First-principles data

When zinc indium selenide (space group Fmm2, #42) is calculated with PBE+D3(BJ), the unit cell volume (Z = 4) is 759.6 Å³.
We ran PET-MAD-S 1.6 (machine-learned potential) on SrMg5Te6 (space group C2/m) and found that its volume of the conventional unit cell (24 atoms) is 675.8 Å³.
We ran MACE-MPA-0 (machine-learned potential) on Mg2TiSiO6 (space group R3) and found that its conventional cell volume (hexagonal axes) is 293.8 Å³ and its number of formula units Z is 3.
When Br8GeSb (space group P-1, #2) is calculated with r2SCAN+rVV10, the unit cell volume is 2745 Å³ and the number of atoms in the cell is 80.
When Mo4Ti3 (space group C2/m, #12) is calculated with PET-OMat-S (machine-learned potential), the unit cell volume is 223.0 Å³ and the number of atoms in the cell is 14.
We ran PBEsol on Mg4O5V (space group I4/m, #87) (remark: not the ground state) and found that its volume of the conventional unit cell (Z = 2) is 189.0 Å³ and its volume per atom is 9.449 Å³.
When magnesium indium selenide (space group P-1, #2) is calculated with r2SCAN+rVV10, the unit-cell volume (Z = 4) is 763.6 Å³.
We ran PBEsol on ordered Mg0.5Zn0.5O (space group P4/mmm, #123) and found that its unit cell volume (4 atoms) is 42.68 Å³ and its volume per atom is 10.67 Å³.
We ran PBEsol on Cd2GeSe4 (space group Aem2, #39) (remark: doubtful: it relaxed to a cell whose proportions differ from the given one's by over 8%) and found that its cell volume (28 atoms) is 729.8 Å³ and its volume per atom is 26.07 Å³.
We ran HSE06 on hafnium dioxide (space group P42/nmc, #137) and found that its unit-cell volume (6 atoms) is 66.30 Å³.
When BaCaZn (space group I4mm, #107) is calculated with PBEsol, the volume of the conventional unit cell is 203.7 Å³ and the number of formula units Z is 2.
We ran PBEsol on TiMoN2 (space group P-6m2) and found that its cell volume is 38.04 Å³ and its number of atoms in the cell is 4.
When B2 AlPt is calculated with optB88-vdW, the unit cell volume (2 atoms) is 30.11 Å³ and the volume per atom is 15.06 Å³.
We ran r2SCAN on Al2Au2Zr (space group P4/nmm, #129) and found that its cell volume is 181.4 Å³ and its number of formula units Z is 2.
We ran r2SCAN-L on FeMn (space group Pmmn, #59) and found that its unit-cell volume is 41.11 Å³, its number of formula units Z is 2 and its volume per atom is 10.28 Å³.
When ilmenite-type magnesium metastannate (space group R-3, #148) is calculated with PET-OMat-S (machine-learned potential), the volume of the conventional unit cell (hexagonal axes, 30 atoms) is 352.0 Å³ and the volume per atom is 11.73 Å³.
We ran HISS on Ni4O3Se (space group I-42m, #121) and found that its volume of the conventional unit cell (16 atoms) is 187.0 Å³.
When tetragonal yttrium disilicide is calculated with r2SCAN, the unit-cell volume is 230.2 Å³, the number of atoms in the cell is 12 and the volume per atom is 19.18 Å³.
When GeIrLi2 (space group F-43m, #216) is calculated with PBEsol, the cell volume is 204.8 Å³, the number of formula units Z is 4 and the volume per atom is 12.80 Å³.
When BaMg (space group Fd-3m, #227) is calculated with HSE06, the cell volume V is 588.1 Å³ and the number of atoms in the cell is 16.
When Ag2GeSe3TeZn (space group Amm2, #38) is calculated with r2SCAN, the volume of the unit cell (32 atoms) is 843.4 Å³.
When B2 CoGa (space group Pm-3m) is calculated with PBEsol, the unit cell volume (Z = 1) is 22.90 Å³.
We ran PBE+D3(BJ) on AlAs2B (space group Amm2, #38) and found that its conventional cell volume is 423.7 Å³ and its number of atoms in the cell is 24.
We ran r2SCAN on Fe2Ni2Ir (space group Pmma) and found that its volume of the conventional unit cell is 242.2 Å³ and its number of formula units Z is 4.
When Nb2ZnAl5 (space group P4/mmm) is calculated with r2SCAN, the volume of the conventional unit cell (8 atoms) is 126.0 Å³ and the volume per atom is 15.75 Å³.
When Ti2GaSn (space group I-4m2) is calculated with optPBE-vdW, the unit cell volume is 143.7 Å³, the number of formula units Z is 2 and the volume per atom is 17.97 Å³.
We ran PET-OMAD-S+D3(BJ) (machine-learned potential) on BrIMg (space group P3m1, #156) and found that its volume of the unit cell (3 atoms) is 83.83 Å³ and its volume per atom is 27.94 Å³.
We ran rev-vdW-DF2 on Ga2NP (space group P-6m2) and found that its unit cell volume is 71.75 Å³ and its number of atoms in the cell is 4.
When GeLiP2 (space group I-42d, #122) is calculated with r2SCAN, the unit cell volume is 331.3 Å³ and the number of formula units Z is 4.
We ran LDA on A15 elemental tantalum and found that its unit cell volume (8 atoms) is 141.1 Å³ and its volume per atom is 17.63 Å³.
We ran r2SCAN on As6HfMg4Ru6 (space group Im-3m, #229) and found that its unit cell volume (34 atoms) is 556.6 Å³.
We ran PBE on kesterite Cu2O4SnZn and found that its cell volume is 217.7 Å³ and its number of atoms in the cell is 16.